Simulation summary

Compound; Space group; System; Method; Remark; a-axis κph within one 100 nm crystallite [W m-1 K-1]; Intragrain lattice thermal conductivity along b for a grain size of 100 nm [W m-1 K-1]; c-axis lattice thermal conductivity of a single 100 nm grain [W m-1 K-1]
SrFe₃(PO₄)₃; Imma; temp. 600 K; r²SCAN+U; -; 1.6; 1.4; 2.1
delafossite LuAgO₂; -; temp. 300 K; DFT (r2SCAN); -; 7.1; 7.1; 8.2
Nd₄MnOSe₆; P6₃mc; temp. 300 K; DFT (r2SCAN); -; 0.45; 0.45; 0.59
AgCuCdSiS4; I-4; at 300 K; DFT (r2SCAN); -; 1.1; 1.1; 0.77
SrNi2(PO4)2; P-1; at 600 K; r²SCAN+U; -; 1.5; 1.2; 1.2
Y(CN₂)F; Cmcm; temp. 600 K; DFT (r2SCAN); -; 3.8; 2.4; 3.0
InGaS3; P61; at 300 K; DFT (r2SCAN); -; 1.4; 1.4; 1.8
PdO₂; P6₃mc; temp. 600 K; r²SCAN+rVV10; -; 72; 72; 1.6
Bi3O4Cl; C2/c; at 300 K; DFT (r2SCAN); -; 0.57; 0.90; 1.4
monoclinic PrSc₃(BO₃)₄; -; temp. 600 K; DFT (r2SCAN); -; 1.9; 2.3; 1.6
AgP₁₅; P-1; temp. 300 K; r²SCAN+rVV10; -; 1.6; 3.3; 0.94
GeAs₂O₇; P-1; temp. 300 K; DFT (r2SCAN); -; 6.6; 4.3; 3.8
CoSnO₃; R-3; temp. 600 K; r²SCAN+U; -; 3.8; 3.8; 3.2
KNa₂P₃O₉; P-1; temp. 300 K; DFT (r2SCAN); -; 1.1; 0.91; 0.92
Ca2Mn3O8; C2/m; at 600 K; r²SCAN+U; -; 4.3; 6.5; 7.0
ZnFe(PO₄)₂; P2₁/m; temp. 600 K; r²SCAN+U; "metallic, and in good metals electrons carry most of the heat; the lattice part leaves out scattering by electrons, so may be too high"; 1.5; 1.5; 1.4
AgZn₂MnSe₄; I-42m; temp. 300 K; DFT (r2SCAN); "metallic, and in good metals electrons carry most of the heat; the lattice part leaves out scattering by electrons, so may be too high"; 1.7; 1.7; 1.4
Cu₂FeSnS₄; P-42m; temp. 300 K; DFT (r2SCAN); -; 4.1; 4.1; 3.8
scheelite-type YAsO₄; I4₁/a; temp. 300 K; DFT (r2SCAN); -; 9.0; 9.0; 6.3
Gd₂TeS₂; P-3m1; temp. 600 K; r²SCAN+rVV10; -; 1.4; 1.4; 1.5
Ba3Ir2O9; R-3c; at 600 K; DFT (r2SCAN); -; 1.0; 1.0; 1.0
BaFeRhO₆; P312; temp. 300 K; r²SCAN+U; -; 5.6; 5.6; 2.2
La₂WN₄; Fddd; temp. 300 K; DFT (r2SCAN); -; 3.7; 4.0; 3.9
NaSrFeF₆; P2₁2₁2₁; temp. 300 K; r²SCAN+U; -; 0.86; 0.77; 0.79
BaCaMgSbAs; Cmc2₁; temp. 300 K; r²SCAN+rVV10; -; 1.8; 1.0; 1.7
Ba₃Mn₂S₆; I4/mmm; temp. 300 K; r²SCAN+rVV10; "metallic, and in good metals electrons carry most of the heat; the lattice part leaves out scattering by electrons, so may be too high"; 1.9; 1.9; 0.84
CuZrTiO₅; P2₁2₁2₁; temp. 300 K; DFT (r2SCAN); -; 3.1; 2.9; 2.1
YCoO₃; Pnma; temp. 300 K; r²SCAN+U; -; 6.7; 6.9; 6.4
α-Co₂SiO₄; -; temp. 300 K; r²SCAN+U; -; 2.8; 4.9; 5.1